## AgInP2Se6 (space group P-31c)
r2SCAN+rVV10 results
layer thickness between outermost nuclei: 3.53 Å
layer strain when freed: 0.0 %
layer spacing in the crystal: 6.71 Å
shortest contact between layers: 3.83 Å

## Cu2TiS3 (space group P21/m)
r2SCAN+rVV10 results
layer thickness between outermost nuclei: 3.10 Å
layer spacing in the crystal: 5.75 Å
shortest contact between layers: 3.48 Å